Hf2 Mo1 Pt1 in Fm-3m, #225 / r²SCAN / ħω_p (intraband, unscreened): 3.36 eV / lowest plasmon energy ħω_pl: 14.33 eV / negative of the ratio of the real to the imaginary part of the permittivity at 633 nm: 0.06 / solar absorptance of an opaque sample: 41 % / visible transmittance T_vis at a film thickness of 10 nm: 22 % / average interband dielectric loss factor ε″ over the 800–2500 nm band: 46
V4CrCo in P4/mmm / r²SCAN / ħω_p (intraband, unscreened): 4.58 eV / minimum unscreened plasma energy over polarizations: 3.59 eV / lowest plasmon energy ħω_pl: 12.69 eV / solar absorptance of an opaque sample: 38 % / visible transmittance T_vis at a film thickness of 10 nm: 15 % / hyperbolic bandwidth: 0.00 eV
Ta5 Ti1 W2 in I4/mmm, #139 / r²SCAN / ħω_p (intraband, unscreened): 6.05 eV / minimum unscreened plasma energy over polarizations: 4.99 eV / lowest plasmon energy ħω_pl: 22.27 eV / negative of the ratio of the real to the imaginary part of the permittivity at 633 nm: 0.07 / solar absorptance of an opaque sample: 37 % / visible transmittance T_vis at a film thickness of 10 nm: 30 %
As2 Cu1 La1 Ni1 in I-4m2, #119 / r²SCAN / ħω_p (intraband, unscreened): 4.10 eV / lowest plasmon energy ħω_pl: 15.51 eV / solar absorptance of an opaque sample: 46 % / visible transmittance T_vis at a film thickness of 10 nm: 34 % / hyperbolic bandwidth: 0.00 eV / average interband dielectric loss factor ε″ over the 800–2500 nm band: 31
Hf3 Re2 Tl1 in P4/mmm, #123 / r²SCAN / ħω_p (intraband, unscreened): 3.34 eV / minimum unscreened plasma energy over polarizations: 2.19 eV / lowest plasmon energy ħω_pl: 19.42 eV / solar absorptance of an opaque sample: 48 % / visible transmittance T_vis at a film thickness of 10 nm: 16 % / hyperbolic bandwidth: 0.07 eV
Sn2 Ta1 Ti3 in Cmmm, #65 / r²SCAN / ħω_p (intraband, unscreened): 2.91 eV / minimum unscreened plasma energy over polarizations: 2.70 eV / lowest plasmon energy ħω_pl: 17.27 eV / negative of the ratio of the real to the imaginary part of the permittivity at 633 nm: 0.02 / solar absorptance of an opaque sample: 44 % / visible transmittance T_vis at a film thickness of 10 nm: 23 %
LaAu2Si2 in I4/mmm / r²SCAN / ħω_p (intraband, unscreened): 4.88 eV / lowest plasmon energy ħω_pl: 13.89 eV / solar absorptance of an opaque sample: 45 % / visible transmittance T_vis at a film thickness of 10 nm: 21 % / hyperbolic bandwidth: 0.00 eV / average interband dielectric loss factor ε″ over the 800–2500 nm band: 22
Al2 Au5 Y1 in Immm, #71 / r²SCAN / ħω_p (intraband, unscreened): 5.23 eV / minimum unscreened plasma energy over polarizations: 4.34 eV / lowest plasmon energy ħω_pl: 10.63 eV / negative of the ratio of the real to the imaginary part of the permittivity at 633 nm: 0.97 / solar absorptance of an opaque sample: 31 % / visible transmittance T_vis at a film thickness of 10 nm: 32 %
Ba2PtAu3Sn4 in P-4m2 / r²SCAN / ħω_p (intraband, unscreened): 4.70 eV / minimum unscreened plasma energy over polarizations: 3.07 eV / lowest plasmon energy ħω_pl: 11.26 eV / negative of the ratio of the real to the imaginary part of the permittivity at 633 nm: 0.39 / solar absorptance of an opaque sample: 39 % / visible transmittance T_vis at a film thickness of 10 nm: 34 %
Ag1 Ga1 Sc4 Zn2 in R-3m, #166 / r²SCAN / ħω_p (intraband, unscreened): 3.77 eV / minimum unscreened plasma energy over polarizations: 3.62 eV / lowest plasmon energy ħω_pl: 13.00 eV / solar absorptance of an opaque sample: 48 % / visible transmittance T_vis at a film thickness of 10 nm: 29 % / hyperbolic bandwidth: 0.00 eV
Ga1 Pd4 Sb3 Sr2 in P-4m2, #115 / r²SCAN / ħω_p (intraband, unscreened): 4.66 eV / minimum unscreened plasma energy over polarizations: 3.77 eV / lowest plasmon energy ħω_pl: 12.45 eV / negative of the ratio of the real to the imaginary part of the permittivity at 633 nm: 0.65 / solar absorptance of an opaque sample: 38 % / visible transmittance T_vis at a film thickness of 10 nm: 49 %
Au1 Pd1 Rh1 Sn1 in F-43m, #216 / r²SCAN / ħω_p (intraband, unscreened): 6.12 eV / negative of the ratio of the real to the imaginary part of the permittivity at 633 nm: 0.32 / solar absorptance of an opaque sample: 40 % / visible transmittance T_vis at a film thickness of 10 nm: 35 % / average interband dielectric loss factor ε″ over the 800–2500 nm band: 17